Computed values

With SevenNet-l3i5 (machine-learned potential), we obtain for monoclinic Hf$_{2}$MnSe$_{4}$ [C2/m, #12] a G$_{Hill}$ of 32.62 GPa, a Young's modulus (Voigt–Reuss–Hill average) of 83.54 GPa, an isotropic Poisson ratio (VRH) of 0.281, a polycrystalline longitudinal sound velocity of 3.654 km/s, a shear sound speed (polycrystalline) of 2.018 km/s and an elastic-constant Debye temperature T$_{D}$ of 240.5 K.

Calculations on monoclinic GaAlBSbP$_{2}$ [C2, #5] with GGA-PBEsol yield a G$_{Hill}$ of 49.20 GPa, a Young's modulus (Voigt–Reuss–Hill average) of 124.0 GPa, a largest normal-mode wavenumber at the simulation cell's Brillouin-zone center of 602.1 cm⁻¹, an enthalpy of mixing ΔH$_{mix}$ from the Imm2 end members GaAlBP$_{3}$ and GaAlBSb$_{3}$ of 71.53 meV/atom, an isotropic Poisson ratio (VRH) of 0.260 and a Vickers hardness H$_{V}$ from an empirical formula of 7.430 GPa.

Calculations on rhombohedral PbGe$_{3}$Si$_{2}$N$_{8}$ [R$\bar{3}$m, #166] with PET-OMat-S (machine-learned potential) yield a G$_{Hill}$ of 151.8 GPa, a Young's modulus (Voigt–Reuss–Hill average) of 365.2 GPa, a c$_{11}$ of 441.8 GPa, a c$_{12}$ of 105.9 GPa, a c$_{13}$ of 80.25 GPa and a c$_{33}$ of 427.6 GPa.

With SevenNet-0 (machine-learned potential), we obtain for monoclinic Mg$_{2}$HfTaN$_{4}$ [P2/m, #10] a G$_{Hill}$ of 91.73 GPa, a Young's modulus (Voigt–Reuss–Hill average) of 239.2 GPa, an isotropic Poisson ratio (VRH) of 0.304, a polycrystalline longitudinal sound velocity of 6.085 km/s, a shear sound speed (polycrystalline) of 3.231 km/s and an elastic-constant Debye temperature T$_{D}$ of 483.9 K.

Calculations on orthorhombic YScPd$_{2}$ [Immm, #71] with PET-OMAD-S (machine-learned potential) yield a G$_{Hill}$ of 25.47 GPa, a Young's modulus (Voigt–Reuss–Hill average) of 70.43 GPa, a c$_{11}$ of 134.8 GPa, a c$_{12}$ of 82.89 GPa, a c$_{44}$ of 25.15 GPa and an isotropic Poisson ratio (VRH) of 0.383.

Calculations on trigonal Ba$_{3}$Fe$_{2}$PbO$_{9}$ [P$\bar{3}$m1, #164] with SevenNet-l3i5 (machine-learned potential) (remark: not the ground state) yield a G$_{Hill}$ of 55.27 GPa, a Young's modulus (Voigt–Reuss–Hill average) of 143.0 GPa, a c$_{11}$ of 194.9 GPa, a c$_{12}$ of 80.52 GPa, a c$_{13}$ of 73.64 GPa and a c$_{33}$ of 196.2 GPa.

Calculations on rhombohedral LuAlB$_{2}$O$_{6}$ [R$\bar{3}$, #148] with MACE-MPA-0 (machine-learned potential) yield a G$_{Hill}$ of 93.00 GPa, a Young's modulus (Voigt–Reuss–Hill average) of 237.5 GPa, a c$_{11}$ of 384.1 GPa, a c$_{12}$ of 131.0 GPa, a c$_{13}$ of 92.95 GPa and a c$_{33}$ of 244.3 GPa.

With GGA-PBEsol, we obtain for Cd3HgSe2Te2 [Amm2] a G$_{Hill}$ of 13.99 GPa, a Young's modulus (Voigt–Reuss–Hill average) of 38.10 GPa and an isotropic Poisson ratio (VRH) of 0.362.

With PET-OMat-S (machine-learned potential), we obtain for LaRuGeN [P4/nmm] a G$_{Hill}$ of 55.52 GPa, a Young's modulus (Voigt–Reuss–Hill average) of 146.0 GPa, a c$_{11}$ of 184.0 GPa, a c$_{12}$ of 74.43 GPa, a c$_{13}$ of 109.7 GPa and a c$_{33}$ of 266.9 GPa.

Calculations on GeSi4C [Cm] with HSE yield a G$_{Hill}$ of 84.93 GPa, a Young's modulus (Voigt–Reuss–Hill average) of 205.4 GPa, an isotropic Poisson ratio (VRH) of 0.209, a Vickers hardness H$_{V}$ from an empirical formula of 12.82 GPa, a polycrystalline longitudinal sound velocity of 8.415 km/s and a shear sound speed (polycrystalline) of 5.101 km/s.

With MACE-MPA-0 (machine-learned potential), we obtain for orthorhombic Pb$_{2}$Al$_{2}$O$_{5}$ [Immm, #71] a G$_{Hill}$ of 8.83 GPa, a Young's modulus (Voigt–Reuss–Hill average) of 24.40 GPa, an isotropic Poisson ratio (VRH) of 0.382, a polycrystalline longitudinal sound velocity of 3.133 km/s, a shear sound speed (polycrystalline) of 1.369 km/s and an elastic-constant Debye temperature T$_{D}$ of 165.6 K.

With MACE-MPA-0 (machine-learned potential), we obtain for La2Pt2O3N [Fmmm] (remark: doubtful: it relaxed to a cell whose proportions differ from the given one's by over 8%) a G$_{Hill}$ of 36.09 GPa, a Young's modulus (Voigt–Reuss–Hill average) of 96.87 GPa, an isotropic Poisson ratio (VRH) of 0.342, a polycrystalline longitudinal sound velocity of 3.822 km/s, a shear sound speed (polycrystalline) of 1.873 km/s and an elastic-constant Debye temperature T$_{D}$ of 255.5 K.

Calculations on orthorhombic In$_{6}$P$_{5}$Sb [C222, #21] with GGA-PBEsol yield a G$_{Hill}$ of 29.52 GPa, a Young's modulus (Voigt–Reuss–Hill average) of 76.35 GPa, an isotropic Poisson ratio (VRH) of 0.293, a Vickers hardness H$_{V}$ from an empirical formula of 4.458 GPa and a polycrystalline longitudinal sound velocity of 4.495 km/s.

Calculations on hexagonal CaLa$_{3}$Te$_{4}$ [P6$_{3}$/mmc, #194] with PET-OMAD-S (machine-learned potential) yield a G$_{Hill}$ of 14.59 GPa, a Young's modulus (Voigt–Reuss–Hill average) of 39.78 GPa, a c$_{11}$ of 57.50 GPa, a c$_{12}$ of 43.83 GPa, a c$_{13}$ of 41.25 GPa and a c$_{33}$ of 68.86 GPa.

Calculations on Ag2In4BiSbS4 [C222] with PET-MAD-S 1.6+D3(BJ) (machine-learned potential) yield a G$_{Hill}$ of 11.58 GPa, a Young's modulus (Voigt–Reuss–Hill average) of 32.27 GPa, an isotropic Poisson ratio (VRH) of 0.394, a polycrystalline longitudinal sound velocity of 3.417 km/s, a shear sound speed (polycrystalline) of 1.431 km/s and an elastic-constant Debye temperature T$_{D}$ of 159.2 K.

Calculations on chalcopyrite In$_{0.5}$Ga$_{0.5}$Sb with PET-MAD-S 1.6 (machine-learned potential) yield a G$_{Hill}$ of 24.58 GPa, a Young's modulus (Voigt–Reuss–Hill average) of 62.31 GPa, a c$_{11}$ of 67.18 GPa, a c$_{12}$ of 33.85 GPa, a c$_{13}$ of 33.55 GPa and a c$_{33}$ of 65.32 GPa.